{"compound": "InGaAlSb3 (indium gallium aluminum antimonide)", "space_group": "P3m1", "method": "DFT (PBEsol)", "unit cell volume (6 atoms) [Å³]": 184.2, "volume per atom [Å³]": 30.70}